{"formula": "K2ZnGe2O6", "sg": "C2221", "case": "electrons", "xc": "r²SCAN+SOC", "Seebeck coefficient at 900 K (doping 1e+18 per cm³) [μV/K]": -527, "Seebeck coefficient at 900 K (doping 1e+19 per cm³) [μV/K]": -331, "Seebeck coefficient at 900 K (doping 1e+20 per cm³) [μV/K]": -152}
{"formula": "Ba₄NaO₁₂Sb₃", "sg": "Im-3m, cubic", "case": "Mg incorporated on the Na sublattice, in the growth that favours it most", "xc": "r²SCAN with HSE06 band edges", "remark": "further charges may be stable", "formation energy with Fermi level in mid gap [eV]": -0.88}
{"formula": "As₄Ta₅", "sg": "I4/m, tetragonal", "xc": "DFT (r2SCAN)", "shear modulus [GPa]": 79.6, "Young's modulus [GPa]": 200, "Poisson ratio": 0.26, "density [g/cm³]": 12, "hydrostatic bulk modulus [GPa]": 137, "universal anisotropy index": 0.50}
{"formula": "BaNi2P3", "sg": "Cmcm", "xc": "DFT (r2SCAN)", "nearest neighbours (P–P) [Å]": 2.11, "nearest neighbours (Ni–P) [Å]": 2.19, "nearest neighbours (Ba–P) [Å]": 3.30}